Computed values

formula; space group; functional; result
lead magnoniobate; Cm; r2SCAN; E(VB) − E(VB−1) 0.16 eV
LiIn(CO3)2; R-3; r2SCAN; "formation energy relative to the convex hull 0.0 meV per atom; atomisation energy per atom 5.38 eV/atom; density 4.05 g cm⁻³"
Rb2NiAs2; Cmcm; r²SCAN+rVV10; "principal EFG component Vzz at the Ni site -5.82 ×10²¹ V/m²; EFG asymmetry parameter η at the Ni site 0.08; Ni quadrupolar coupling constant CQ (absolute value) 22.8 MHz; frequency of the uppermost Ni NQR line 11.4 MHz; principal EFG component Vzz at the As site 18.6 ×10²¹ V/m²; EFG asymmetry parameter η at the As site 0.05"
K3PaV2O8; C2/m; r2SCAN; energy separation to the next valence band of the same spin 0.00 eV